First-principles data

Formula & Space group & Case & Theory & Remark & Result \\
\hline
NiAlCl6 & C2/m & +3% biaxial strain in the (100) plane & LDA & - & electronic density of states near the Fermi level (within about 0.4 eV) 0.385 states/eV per atom; spin polarization near the Fermi level 56.64 %; max. atomic spin moment m$_s$ 0.628 μ_B \\
alpha-quartz germania & P3$_1$21 & F-for-O substitution adjacent to a vacant O site & HSE06 & F_O–v_O(+3) may not be converged & spin magnetic moment in the +3 charge state 0 μ_B \\
ScOCl (scandium oxychloride) & Pmmn & p-type conduction & HSE06 + SOC & - & (PF/τ)_max (300 K) 22 ×10¹⁰ W/(m K² s); (PF/τ)_max (600 K) 45 ×10¹⁰ W/(m K² s); (PF/τ)_max (900 K) 58 ×10¹⁰ W/(m K² s) \\
Hf3Se2 & I4/mmm & sheet, 2 layers & rVV10 & - & energy of cleavage 0.57 J m-2 \\
Y$_2$WO$_6$ (yttrium oxytungstate) & P2$_1$2$_1$2$_1$ & (001) face, outermost layer O, subsurface O, from the bulk band edges & HSE06 & - & surface electron affinity 3.90 eV \\
C$_7$H$_{11}$NO$_8$Sr & P-1 & - & r²SCAN+rVV10 & - & second-order elastic constant C$_{44}$ 6.8 GPa; second-order elastic constant C$_{55}$ 33.2 GPa; second-order elastic constant C$_{66}$ 14.2 GPa; second-order elastic constant C$_{14}$ 2.1 GPa; second-order elastic constant C$_{15}$ -3.5 GPa; second-order elastic constant C$_{16}$ 12.1 GPa \\
Ga$_6$MnSm$_2$ & Fm-3m & - & r²SCAN & - & unscreened free-carrier plasma energy ħω_p 4.43 eV; lowest bulk plasmon energy 14.26 eV; solar-weighted absorptance of an optically thick sample 43 %; visible light transmittance of a 10 nm film 19 %; average interband dielectric loss factor ε″ over the 800–2500 nm band 26 \\
Cu$_9$CaSr$_2$ & R-3m & - & r²SCAN & - & energy width ΔE of the hyperbolic window 0.00 eV; average interband dielectric loss factor ε″ over the 800–2500 nm band 45 \\
BaAg4Al9 & I4/mcm & - & r²SCAN & - & CIELAB lightness 87; a* value -1; CIELAB yellow-blue coordinate b* 1; CIELAB chroma C* 2 \\
Pd$_3$As$_2$S$_8$ & P-3m1 & at a temperature of 600 K & r²SCAN+rVV10 & - & median MFP of heat-carrying phonons 23 nm; median group speed of heat-conducting phonon modes 1.6 km/s; median lifetime of the phonons responsible for heat conduction 13 ps \\
Pd$_{14}$GdLiS$_{16}$ & Cm & - & a learned potential, on a structure that the potential relaxed and DFT didn't & - & mean atomic volume of the structure optimised with a machine-learned potential and not with DFT 17.33 Å³/atom; MLIP formation energy (MLIP-relaxed structure, no DFT relaxation) -0.590 eV per atom; ΔE$_{MLIP}$ vs. competing phases (MLIP-relaxed, not DFT-relaxed) 63 meV/atom \\
PtCoTiMg & F-43m & - & r²SCAN & - & imaginary dielectric function ε$_2$ (interband only) at 3 eV 16; imaginary dielectric function ε$_2$ (interband only) at 5 eV 7.4 \\
NiP$_2$O$_6$ (nickel metaphosphate) & C2/c & - & r²SCAN+U & - & modulus of rigidity (G) 47 GPa; Young's modulus 118 GPa \\
MgB2C2 & Cmce & Sm on Mg's site, site 8f at 0 0.22 0.49, in the growth that favours it most & r²SCAN with HSE06 band edges & - & charge-state +1 formation energy (E$_F$ at the VB maximum) -0.12 eV; charge-state 0 formation energy (E$_F$ at the VB maximum) 1.26 eV \\
IrNb$_2$Ti & Ama2 & - & r²SCAN & - & unscreened free-carrier plasma energy ħω_p 4.07 eV; lowest principal unscreened plasma frequency 3.91 eV; lowest bulk plasmon energy 13.55 eV; plasmonic FOM (−Re ε/Im ε) at 633 nm 0.16; solar-weighted absorptance of an optically thick sample 35 %; visible light transmittance of a 10 nm film 12 % \\
BaPd4SbAs2 & P4/mmm & - & r²SCAN & - & average volume per atom 20.5 Å³/atom \\
CuNiRuTa & Pmmm & - & r²SCAN & doubtful & average Fermi velocity 3.612 10⁵ m/s \\
amorphous Hf–Si–O (30.7 at.% Hf, 2.7 at.% Si and 66.7 at.% O) & - & - & r²SCAN & a learned potential made the glass & static dielectric constant ε$_0$ 18.051 \\
AlGaMgTe$_4$ & I-4 & at a temperature of 300 K & r²SCAN+rVV10 & - & cubic anharmonicity of the forces at classical thermal amplitudes as a percentage of the harmonic term 19; Γ$_{4ph}$ as a percentage of Γ$_{total}$ for heat-carrying phonons 8; Wigner coherence term as a percentage of total κ$_L$ 1 \\
C$_4$H$_{12}$Cu$_3$N$_{20}$ & P-1 & - & HSE06 & - & calculated band gap 2.41 eV \\
MgK$_2$Te$_2$ & Cmc2$_1$ & - & DD-r²SCANH with spin-orbit coupling & - & DD-r2SCANH minimum direct gap minus fundamental gap 0.00 eV \\
HgAs$_2$O$_6$ & P-31m & - & r²SCAN & - & static ε$_r$ 12.7 \\
CH$_4$CsN$_3$ (cesium guanidinate) & Pnma & - & r²SCAN+rVV10 & - & second-order elastic constant C$_{44}$ 9.8 GPa; second-order elastic constant C$_{55}$ 10.2 GPa; second-order elastic constant C$_{66}$ 10.8 GPa \\
P63/mmc V2AlC(0001) on R-3c Ga2O3(0001) & - & - & r²SCAN+rVV10 & this method failed a lab check: work of separation & work of separation 3.02 J m-2 \\
Sn$_4$Co & Ccce & - & r²SCAN & - & enthalpy of formation 0.09 eV per atom \\
TiSi$_2$O$_6$ & C2/c & at a temperature of 600 K & r²SCAN & - & phonon thermal conductivity 5.2 W/m-K; lattice thermal conductivity κ$_{pure}$ of isotopically pure material 5.2 W/m-K; κ$_L$ at 100 nm grain size 4.3 W/m-K; lattice thermal diffusivity (D$_{lat}$) 1.7 mm²/s; isochoric heat capacity per unit volume 3.05 MJ/(m³ K); anharmonic linewidth/frequency (heat-capacity-weighted, %) 2.7 \\
In$_2$Cs & Pm-3m & - & r²SCAN & - & net magnetization 0.00 μB/atom \\
NiLa$_3$ & Cmcm & - & r²SCAN & - & La 5d orbital occupancy per atom 2.3; occupied La 5d band centre relative to E$_F$ -1.27 eV; La 4f orbital occupancy per atom 0.1; occupied La 4f band centre relative to E$_F$ -1.11 eV; Ni 3d orbital occupancy per atom 8.8; occupied Ni 3d band centre relative to E$_F$ -2.04 eV \\
MgCd4Te5 & R3m & (11-20) surface, 6.9 Å film & PBEsol+D3 & - & surface electron affinity 3.50 eV \\
BiRhI6 & C2 & -2.25% uniaxial strain along [100], other dimensions held & r²SCAN+D3(BJ) & - & strain energy 1.788 meV/atom; uniaxial stress (tension positive) -0.677 GPa \\
wurtzite-stannite ZnAg$_2$SiS$_4$ & - & - & r²SCAN & - & mean Ag on-site force constant 48 N/m; mean Zn on-site force constant 98 N/m; mean Si on-site force constant 286 N/m; mean S on-site force constant 157 N/m \\
Ca2Pt2Au & Immm & - & r²SCAN & metallic, and in good metals electrons carry most of the heat & bulk/shear modulus ratio 3.01; longitudinal wave velocity 3.64 km/s; speed of sound (transverse waves) 1.74 km/s; average sound speed v$_{avg}$ 1.96 km/s; Debye characteristic temperature 210 K; glass limit of κ$_{lat}$ 0.51 W/m-K \\